Simulation summary

## AlGaIn4P2As4 [P1, no. 1]
r²SCAN results
mh* (harmonic average over directions): 0.193 m_0
maximum phonon frequency at Γ (simulation cell): 374.8 1/cm
ΔE_mix vs. R3 Ga5AlP2As4 and R3 In5AlP2As4: 8.438 meV/atom

## CsRbO2 [C2/c], on the lattice of CsKO2
r²SCAN results
mh* (harmonic average over directions): 3.811 m_0

## P4SO6 [P2_1/c, no. 14], at a pressure of 3 GPa
LDA results
mh* (harmonic average over directions): 0.676 m_0

## Lu2O3 [R-3c, no. 167]
rSCAN results
mh* (harmonic average over directions): 1.440 m_0

## SnNa2MgTe4 [I-4, no. 82]
GGA-PBEsol results
mh* (harmonic average over directions): 0.467 m_0
C11: 37.70 GPa
C12: 19.40 GPa
C13: 16.97 GPa
C33: 12.16 GPa

## ZnHgBe2TeSe3 [Cm, no. 8], (001) biaxial strain, ε∥ = +1.6%, ε⊥ = 0
r²SCAN results
mh* (harmonic average over directions): 0.331 m_0
energy relative to the unstrained structure: 5.114 meV/atom
average of the two in-plane principal stresses (tension taken as positive): 2.211 GPa

## Nb2SrO6 [C2/m, no. 12]
r2SCAN+D3(BJ)-ATM results
remark: doubtful
mh* (harmonic average over directions): 1.349 m_0

## As2SeTe2 [R-3m, no. 166]
r2SCAN+rVV10 results
mh* (harmonic average over directions): 0.253 m_0
G_VRH: 23.44 GPa
Hill-averaged Young's modulus: 57.74 GPa
C11: 106.1 GPa
C12: 22.22 GPa